First-principles data

We ran r2SCAN+rVV10 on C10H8CdN2O2S2 (space group P2_1/c) and found that its elastic modulus c11 is 26.1 GPa, its elastic modulus c12 is 10.7 GPa, its elastic modulus c13 is 7.0 GPa, its elastic modulus c22 is 25.9 GPa, its elastic modulus c23 is 17.9 GPa and its elastic modulus c33 is 31.7 GPa.

We ran r2SCAN+rVV10 on TaRhTe4 (space group Pmn2_1) and found that its elastic modulus c11 is 102 GPa, its elastic modulus c12 is 33.5 GPa, its elastic modulus c13 is 19.8 GPa, its elastic modulus c22 is 108 GPa, its elastic modulus c23 is 16.9 GPa and its elastic modulus c33 is 36.9 GPa.

When ZrNbCAs (space group P-3m1) is calculated with r²SCAN, the elastic modulus c11 is 322 GPa, the elastic modulus c12 is 103 GPa, the elastic modulus c13 is 134 GPa, the elastic modulus c33 is 348 GPa, the elastic modulus c44 is 164 GPa and the elastic modulus c14 is -4.0 GPa.

When V4O3F9 (space group P1) is calculated with r2SCAN+U, the elastic modulus c44 is 66.9 GPa, the elastic modulus c55 is 74.8 GPa, the elastic modulus c66 is 44.2 GPa, the elastic modulus c14 is 38.9 GPa, the elastic modulus c15 is -1.1 GPa and the elastic modulus c16 is 1.0 GPa.

We ran r2SCAN+U on CuMnVO4 (space group Cmcm) and found that its elastic modulus c11 is 190 GPa, its elastic modulus c12 is 76.9 GPa, its elastic modulus c13 is 79.0 GPa, its elastic modulus c22 is 171 GPa, its elastic modulus c23 is 102 GPa and its elastic modulus c33 is 225 GPa.

We ran r²SCAN on Y3Co2Ge4 (space group C2/m) and found that its elastic modulus c11 is 154 GPa, its elastic modulus c12 is 83.0 GPa, its elastic modulus c13 is 42.0 GPa, its elastic modulus c22 is 188 GPa, its elastic modulus c23 is 39.6 GPa and its elastic modulus c33 is 209 GPa.

When InAlS2 (space group C2/c) is calculated with r2SCAN+rVV10, the elastic modulus c44 is 9.4 GPa, the elastic modulus c55 is 26.7 GPa, the elastic modulus c66 is 13.5 GPa, the elastic modulus c15 is -10.4 GPa, the elastic modulus c25 is -6.7 GPa and the elastic modulus c35 is -18.4 GPa.

We ran r²SCAN on Co5InGa4 (space group P4/mmm) and found that its elastic modulus c11 is 244 GPa, its elastic modulus c12 is 109 GPa, its elastic modulus c13 is 116 GPa, its elastic modulus c33 is 255 GPa, its elastic modulus c44 is 107 GPa and its elastic modulus c66 is 106 GPa.

We ran r2SCAN+rVV10 and r2SCAN on BaSrAuAs (space group F-43m) and found that its elastic modulus c11 is 93.4 GPa, its elastic modulus c12 is 20.9 GPa and its elastic modulus c44 is 19.7 GPa.

We ran r²SCAN on Mn2VS4 (space group P-1) and found that its elastic modulus c44 is 56.4 GPa, its elastic modulus c55 is 41.2 GPa, its elastic modulus c66 is 42.8 GPa, its elastic modulus c14 is -2.1 GPa, its elastic modulus c15 is 19.9 GPa and its elastic modulus c16 is -12.1 GPa.

When Hf2FeIr (space group Fm-3m) is calculated with r²SCAN, the elastic modulus c11 is 294 GPa, the elastic modulus c12 is 134 GPa and the elastic modulus c44 is 71.5 GPa.

When ZrPd7Sb2 (space group I4/mmm) is calculated with r²SCAN, the elastic modulus c11 is 177 GPa, the elastic modulus c12 is 131 GPa, the elastic modulus c13 is 125 GPa, the elastic modulus c33 is 196 GPa, the elastic modulus c44 is 71.4 GPa and the elastic modulus c66 is 54.3 GPa.